At the HSE03 level, monoclinic Ir2Cu2Rh in No. 12 shows a unit-cell volume of 132.9 Å³ and a number of atoms in the cell of 10.
According to BEEF-vdW, In3HfRh8 in P3m1 has a unit-cell volume (12 atoms) of 203.2 Å³.
According to rSCAN, cubic Ta2MoOs in No. 225 has a unit-cell volume of 259.2 Å³ and a number of atoms in the cell of 16.
At the MS2 level, tetragonal Ba2HFBr2 in No. 115 shows a unit-cell volume (Z = 1) of 151.1 Å³.
According to MACE-MPA-0 (machine-learned potential), α-AgVO3 in C2/c has a unit-cell volume (40 atoms) of 646.7 Å³ and a volume per atom of 16.17 Å³.
According to rev-vdW-DF2, trigonal PdO2 in No. 164 has a unit-cell volume (3 atoms) of 34.59 Å³ and a volume per atom of 11.53 Å³.
According to vdW-DF-cx, monoclinic ICl in No. 14 has a unit-cell volume of 532.8 Å³, a number of atoms in the cell of 16 and a volume per atom of 33.30 Å³.
At the r2SCAN+rVV10 level, LiSn2Br5 in C2/c shows a unit-cell volume (Z = 4) of 892.2 Å³.
At the DFT (PBEsol) level, orthorhombic BaCaZnSe3 in No. 63 shows a unit-cell volume of 633.8 Å³ and a number of atoms in the cell of 24.
At the vdW-DF3-opt2 level, hexagonal ZrIrSn in No. 190 shows a unit-cell volume of 343.6 Å³ and a number of formula units Z of 6.
According to r2SCAN meta-GGA, Li11Mg6Al15As4Se8S20 in P-42m has a unit-cell volume (Z = 1) of 1384 Å³.
At the PET-OMat-S (machine-learned potential) level, hexagonal Nb4HgAlC2 in No. 187 shows a unit-cell volume (Z = 1) of 123.6 Å³.
According to PET-OMat-S (machine-learned potential), orthorhombic TiMo2 in No. 67 has a unit-cell volume (12 atoms) of 193.3 Å³ and a volume per atom of 16.11 Å³.
According to HSE06 hybrid DFT, rhombohedral RbTl2InF6 in No. 148 has a unit-cell volume (hexagonal axes) of 619.2 Å³ and a number of formula units Z of 3.
At the r2SCAN meta-GGA level, LiCaAgC4 in C2 shows a unit-cell volume (14 atoms) of 232.1 Å³.
According to SevenNet-l3i5 (machine-learned potential), bcc Fe has a unit-cell volume (2 atoms) of 22.97 Å³.
According to r2SCAN meta-GGA, orthorhombic CdZnS2 in No. 33 has a unit-cell volume of 356.9 Å³ and a number of atoms in the cell of 16.
At the DFT (PBE) level, hexagonal LiHgC12 in No. 191 (remark: doubtful) shows a unit-cell volume of 194.1 Å³ and a number of atoms in the cell of 14.
According to r2SCAN meta-GGA, hexagonal La2NBr in No. 194 has a unit-cell volume (Z = 2) of 187.2 Å³.
At the DFT-LDA level, TiSSe in P-3m1 shows a unit-cell volume (6 atoms) of 111.6 Å³.
At the HSE06 hybrid DFT level, monoclinic Li8GeO6 in No. 8 shows a unit-cell volume (30 atoms) of 282.9 Å³.
At the DFT (PBEsol) level, NbPt3 in Pm-3m shows a unit-cell volume (Z = 1) of 61.68 Å³.
According to r2SCAN+rVV10, Sc3O in P6322 has a unit-cell volume of 141.9 Å³ and a number of formula units Z of 2.
According to MACE-MPA-0 (machine-learned potential), tetragonal CsKNa2Te2 in No. 119 has a unit-cell volume (48 atoms) of 1833 Å³.